First-principles data

[DFT-r2SCAN] Y₃Mn₂C₆ (P6₃/m): magnetisation = 0.24 T, spin polarisation at Fermi level = 0.0 %
[DFT-r2SCAN] CrMnAu2 (I-4m2): magnetisation = 0.021 T, spin polarisation at Fermi level = 6 %
[r2SCAN+rVV10] TaV₂Te₆ (C2/m): magnetisation = 0.17 T, spin polarisation at Fermi level = 26 %
[r2SCAN+U] MnTiV₄O₁₂ (C2): magnetisation = 0.33 T
[DFT-r2SCAN] CoIrPd (I4mm): magnetisation = 0.94 T, spin polarisation at Fermi level = -27 %
[r2SCAN+U] K₃Ca₂PuO₆ (C2/m): magnetisation = 0.18 T
[DFT-r2SCAN] Nb₆VGa (Pm3̄): magnetisation = 0.097 T, spin polarisation at Fermi level = -27 %
[DFT-r2SCAN] Np₆PuO₁₂ (R3̄): magnetisation = 1.04 T, spin polarisation at Fermi level = 100 %